DFT results

r²SCAN predicts that tetragonal Pb2AuCoTh2 (I-42d) has a volume of the conventional unit cell of 625.0 Å³ and a number of formula units Z of 4.

rev-vdW-DF2 gives CdInGaSnAs4 (I-4) a unit cell volume of 449.6 Å³, a number of atoms in the cell of 16 and a volume per atom of 28.10 Å³.

PBEsol gives tetragonal CuAgMg4 (I422) a unit cell volume (12 atoms) of 227.3 Å³ and a volume per atom of 18.95 Å³.

HSE06 gives monoclinic SnSr3SeS3 (Cm) a unit cell volume (16 atoms) of 450.7 Å³.

r2SCAN+rVV10 gives rhombohedral Al4CdAs4Se (R3m) a unit cell volume (hexagonal axes, 30 atoms) of 709.2 Å³.

PBEsol gives rock salt germanium selenide (Fm-3m) a cell volume V of 178.8 Å³ and a number of formula units Z of 4.

SevenNet-l3i5 (machine-learned potential) gives trigonal ordered InP0.75As0.25 (P3m1) a unit cell volume (8 atoms) of 217.8 Å³.

r²SCAN gives orthorhombic CrV8Ti3B4C8 (Amm2) a volume of the unit cell (Z = 2) of 446.9 Å³.

CHGNet 0.3.0 (machine-learned potential) predicts that monoclinic FePd2AgO4 (C2/m) has a volume of the unit cell of 223.4 Å³ and a number of formula units Z of 2.

PBEsol predicts that rhombohedral MoTiN (R3m) has a unit cell volume (hexagonal axes, 9 atoms) of 107.4 Å³ and a volume per atom of 11.94 Å³.

r2SCAN+U gives triclinic Mn6Sr12O23 (P-1) a unit cell volume of 543.7 Å³ and a number of formula units Z of 1.

SevenNet-0 (machine-learned potential) gives monoclinic NbSb3O10 (Cm) a unit cell volume (Z = 2) of 405.2 Å³.

r²SCAN predicts that triclinic Sn4ZrO10 (P-1) has a cell volume (Z = 2) of 367.8 Å³.

PBEsol gives monoclinic Hf2PbSiO8 (Pm) a volume of the conventional unit cell of 139.2 Å³ and a number of formula units Z of 1.

PET-OMAD-S (machine-learned potential) gives CdZn2HgSe3Te (Cm) a unit cell volume (16 atoms) of 427.1 Å³ and a volume per atom of 26.69 Å³.

PET-OMat-S (machine-learned potential) gives cubic CuPt (Pm-3m) a unit cell volume of 27.46 Å³ and a number of atoms in the cell of 2.

PBEsol gives monoclinic Zn5S2SeTe2 (Cm) a cell volume of 460.8 Å³ and a number of formula units Z of 2.

PBEsol gives trigonal In2SiSTe2 (P3m1) (remark: doubtful: it relaxed to a cell whose proportions differ from the given one's by over 8%) a unit-cell volume (Z = 1) of 149.0 Å³.

vdW-DF-C09 predicts that CaLaAuCu (F-43m) has a cell volume of 364.6 Å³ and a number of atoms in the cell of 16.

EAM (force field) predicts that tetragonal Au3AgPt4W4 (I4mm) (remark: doubtful: it relaxed to a cell whose proportions differ from the given one's by over 8%) has a volume of the unit cell of 394.1 Å³ and a number of atoms in the cell of 24.

PBE gives chalcopyrite copper gallium diselenide (I-42d) a volume of the unit cell (Z = 4) of 366.9 Å³.

r²SCAN predicts that orthorhombic Rh5Sr2B4 (Fmmm) has a unit cell volume of 627.4 Å³ and a number of atoms in the cell of 44.

r²SCAN predicts that Rb3TaSeTe3 (R3m) has a cell volume V (hexagonal axes) of 1013 Å³ and a number of atoms in the cell of 24.

r²SCAN predicts that YScO2(O2) (Cm) has a cell volume V of 140.8 Å³ and a number of atoms in the cell of 12.